Computed values

Calculations on Ti$_2$Ag (I4/mmm, No. 139) (-0.5% uniaxial strain along [001]) with DFT (r2SCAN) yield an avg. transverse strain ε$_T$ of 0.219 %.

Calculations on SbSO (I4/mmm) (+1% uniaxial strain along [110]) with DFT (r2SCAN) yield an avg. transverse strain ε$_T$ of -0.194 %.